PaYS$_{4}$ (C2/m), for T = 300 K | r2SCAN+rVV10 | median mean free path of heat-carrying phonons: 61 nm | median group velocity of heat-carrying phonons: 2.7 km/s | median lifetime of heat-carrying phonons: 21 ps
K$_{3}$MoO$_{7}$P (C2/m) | r²SCAN (remark: without LO-TO splitting) | highest phonon wavenumber at q = 0 (without LO–TO splitting): 1141 cm^-1